First-principles data

DFT-PBEsol run on CoTl3 (space group P42/mnm) (remark: another spin order may be lower) finished: net magnetic moment = 0.90 μB per formula unit